Calculated properties

| compound | space group | method | wavelength of the dip in R(λ) [nm] | dip reflectance [%] |
|---|---|---|---|---|
| orthorhombic Pt$_{2}$TiIn | Pmmn, orthorhombic | r2SCAN meta-GGA | 490 | 48 |
| hexagonal Cu$_{2}$ZrIn | P6$_{3}$/mmc, hexagonal | r2SCAN meta-GGA | 430 | 45 |
| orthorhombic Eu$_{2}$AuGe$_{3}$ | Fmmm, orthorhombic | r2SCAN meta-GGA | 700 | 41 |
| rhombohedral CaAu$_{4}$InGa$_{2}$ | R$\bar{3}$m, rhombohedral | r2SCAN meta-GGA | 480 | 70 |
| cubic SrLa$_{3}$Ni | Pm$\bar{3}$m, cubic | r2SCAN meta-GGA | 480 | 50 |
| orthorhombic SrMgInAl$_{2}$ | Imm2, orthorhombic | r2SCAN meta-GGA | 510 | 55 |
| Ho2Au2In | P4/mbm | r2SCAN meta-GGA | 490 | 46 |
| tetragonal LaCuAsP | I4/mmm, tetragonal | r2SCAN meta-GGA | 510 | 39 |
| Sc3RuRh2Ge3 | Amm2 | r2SCAN meta-GGA | 520 | 44 |
| tetragonal ScMgNiRh | P4mm, tetragonal | r2SCAN meta-GGA | 420 | 34 |
| rhombohedral In$_{3}$Sn$_{3}$Se$_{8}$ | R$\bar{3}$m, rhombohedral | r²SCAN+rVV10 | 440 | 34 |
| cubic ScMgZrZn | F$\bar{4}$3m, cubic | r2SCAN meta-GGA | 560 | 48 |
| cubic Pt$_{7}$Bi | Fm$\bar{3}$m, cubic | r2SCAN meta-GGA | 480 | 56 |
| Rh2FeSb | I4/mmm | r2SCAN meta-GGA | 740 | 48 |
| ZrCoPdAl | F-43m | r2SCAN meta-GGA | 670 | 45 |
| orthorhombic ScZr$_{3}$Rh$_{4}$ | Pmmm, orthorhombic | r2SCAN meta-GGA | 480 | 33 |